Q: What does HSE06 give for a native selenium interstitial in triclinic ScPSe3S (space group #2)?
A: The charge-state transition level (2+/+) referenced to the VBM is 0.58 eV, the charge-state transition level (2+/+) under the CBM is 1.42 eV, the charge-state transition level (+/0) referenced to the VBM is 0.75 eV, the donor ionization energy (+/0) is 1.25 eV, the acceptor ionization energy (0/-) is 1.71 eV and the charge-state transition level (0/-) under the CBM is 0.29 eV.

Q: What does HSE06 give for a substitutional beryllium impurity at the boron site in rhombohedral Sr7Zr(BO3)6 (space group #148)?
A: The charge-state transition level (+/0) referenced to the VBM is 0.91 eV, the donor ionization energy (+/0) is 4.95 eV, the acceptor ionization energy (0/-) is 1.38 eV and the charge-state transition level (0/-) under the CBM is 4.48 eV.

Q: What does r2SCAN with HSE06 band edges give for a substitutional tantalum impurity at the molybdenum site in tetragonal BaMo4O8(PO4)2 (space group #121)?
A: The charge-state transition level (+/0) referenced to the VBM is 0.96 eV, the donor ionization energy (+/0) is 2.26 eV, the acceptor ionization energy (0/-) is 2.60 eV and the charge-state transition level (0/-) under the CBM is 0.61 eV.

Q: What does r2SCAN with HSE06 band edges give for a substitutional fluorine impurity at the sulfur site in monoclinic Ag2ZnSiS4 (space group #7) (Wyckoff position 2a (0.82, 0.34, 0.72))?
A: The charge-state transition level (+/-) referenced to the VBM is 2.38 eV and the charge-state transition level (+/-) under the CBM is 0.57 eV.

Task: estimate the HSE06 result for antisite silicon on the nitrogen sublattice complexed with a nitrogen monovacancy in β-silicon nitride (space group #176) (remark: Si_N–v_N(-4) may not be converged; at or just beyond a band edge in HSE06).
Answer: charge-state transition level (3-/4-) referenced to the VBM 5.84 eV and charge-state transition level (3-/4-) under the CBM -0.06 eV

Q: What does r2SCAN with HSE06 band edges give for a substitutional phosphorus impurity at the silicon site in monoclinic Cu2ZnSiTe2S2 (space group #5)?
A: The charge-state transition level (+/0) referenced to the VBM is 0.89 eV, the donor ionization energy (+/0) is 0.89 eV, the acceptor ionization energy (0/-) is 1.13 eV and the charge-state transition level (0/-) under the CBM is 0.65 eV.

Q: What does HSE06 give for Ca on Al's site next to a vacancy of Al in alpha-Al2O3 (space group R-3c) (remark: Ca_Al–v_Al(-1) can rearrange into a lower defect; Ca_Al–v_Al can rearrange into a lower defect)?
A: The charge-state transition level (-/2-) referenced to the VBM is 1.66 eV and the charge-state transition level (-/2-) under the CBM is 6.44 eV.

Q: What does HSE06 give for a substitutional cadmium impurity at the gallium site complexed with a gallium monovacancy in gallium phosphide (remark: Cd_Ga–v_Ga(0) can rearrange into a lower defect; the host may rearrange around Cd_Ga–v_Ga(0); Cd_Ga–v_Ga can rearrange into a lower defect)?
A: The charge-state transition level (0/2-) referenced to the VBM is 1.10 eV and the charge-state transition level (0/2-) under the CBM is 1.14 eV.

Task: estimate the HSE06 result for a substitutional fluorine impurity at the oxygen site in orthorhombic RbOH·H2O (space group #36) (Wyckoff position 4a (0, 0.16, 0.49)).
Answer: charge-state transition level (+/-) referenced to the VBM 4.21 eV and charge-state transition level (+/-) under the CBM 1.93 eV

Task: estimate the HSE06 result for an oxygen monovacancy in 3R-YCuO2 (remark: further charges may be stable).
Answer: charge-state transition level (2+/+) referenced to the VBM 0.91 eV, charge-state transition level (2+/+) under the CBM 3.01 eV, charge-state transition level (+/0) referenced to the VBM 1.22 eV and donor ionization energy (+/0) 2.69 eV

Q: What does r2SCAN with HSE06 band edges give for Si vacancy in La3AgSiSe7 (space group P63)?
A: The charge-state transition level (2-/4-) referenced to the VBM is 1.66 eV and the charge-state transition level (2-/4-) under the CBM is 0.70 eV.

Q: What does PBE0 give for a substitutional iron impurity at the gallium site complexed with a substitutional sulfur impurity at the oxygen site in beta-gallium(III) oxide (space group #12)?
A: The charge-state transition level (2+/0) referenced to the VBM is 1.97 eV and the acceptor ionization energy (0/-) is 3.99 eV.